Computed values

Q: What does r²SCAN+U give for Rb2TlUCl8 in P2/m?
A: The number of 5f electrons per uranium atom in filled states is 2.6, the occupied U 5f band centre relative to the VBM is -2.67 eV, the number of 3p electrons per chlorine atom in filled states is 5.4 and the occupied Cl 3p band centre relative to the VBM is -2.75 eV.